Computed values

crystal  space group  functional  result
orthorhombic Ba2GeSn5  No. 38  DFT (LDA)  unit-cell volume 457.1 Å³; number of atoms in the cell 16
rock-salt PbSe  No. 225  DFT (LDA)  unit-cell volume 216.3 Å³; number of atoms in the cell 8
rhombohedral Li2O6TaV  No. 146  DFT (PBE)  unit-cell volume (hexagonal axes, Z = 3) 309.2 Å³
hexagonal Sb3YZn3  No. 194  DFT (r2SCAN)  unit-cell volume 367.1 Å³; number of formula units Z 2; volume per atom 26.22 Å³
tetragonal MoNi14V  No. 123  DFT (r2SCAN)  unit-cell volume 173.9 Å³; number of atoms in the cell 16; volume per atom 10.87 Å³
CdFeBr4  R-3m  r2SCAN+rVV10  unit-cell volume (hexagonal axes, 18 atoms) 484.0 Å³
orthorhombic NbPSe  No. 71  DFT (r2SCAN)  unit-cell volume 211.2 Å³; number of formula units Z 4; volume per atom 17.60 Å³
monoclinic Co4Nb8Sb3Sn  No. 8  PET-OMat-S (machine-learned potential)  unit-cell volume (Z = 2) 567.8 Å³
tetragonal As8Co8Pr3Sc  No. 123  DFT (r2SCAN)  unit-cell volume (20 atoms) 326.4 Å³
orthorhombic AlB2Fe2  No. 65  CHGNet 0.3.0 (machine-learned potential)  unit-cell volume (10 atoms) 91.18 Å³
tetragonal Cu15InZn4  No. 123  DFT (r2SCAN)  unit-cell volume 245.8 Å³; number of atoms in the cell 20
rhombohedral Ba3Cr2O8  No. 166  DFT (r2SCAN)  unit-cell volume (hexagonal axes) 611.5 Å³; number of atoms in the cell 39
monoclinic Cl2HgO2Pb2  No. 12  r2SCAN+rVV10  unit-cell volume (Z = 2) 301.0 Å³; volume per atom 21.50 Å³
tetragonal NiPdSi4  No. 123  MS0  unit-cell volume (Z = 1) 86.80 Å³
tetragonal Ga4Sb2SnTe  No. 121  hybrid DFT (HSE06)  unit-cell volume (16 atoms) 471.5 Å³
beta-Sn  -  DFT (PBE)  unit-cell volume (4 atoms) 116.7 Å³
tetragonal BaGaZn3  No. 107  hybrid DFT (HSE06)  unit-cell volume 226.9 Å³; number of atoms in the cell 10
tetragonal Ca2F2Li2SeTe  No. 99  vdW-DF  unit-cell volume 158.7 Å³; number of atoms in the cell 8; volume per atom 19.83 Å³
zinc-blende GaP  No. 216  GFN1-xTB (tight binding)  unit-cell volume (8 atoms) 180.3 Å³
tetragonal BaLi2Se2  No. 139  DFT (PBEsol)  unit-cell volume (10 atoms) 222.4 Å³
tetragonal Ga6HfMg  No. 123  r2SCAN+D3(BJ)  unit-cell volume (8 atoms) 133.4 Å³
PdNi3Ag2Sn2  Pm  SevenNet-l3i5 (machine-learned potential)  unit-cell volume 125.0 Å³; number of formula units Z 1
Li3Rh  Fm-3m  DFT (r2SCAN)  unit-cell volume (Z = 4) 213.4 Å³; volume per atom 13.34 Å³
monoclinic Co2GeTe5  No. 10  r2SCAN+rVV10  unit-cell volume 773.4 Å³; number of atoms in the cell 32; volume per atom 24.17 Å³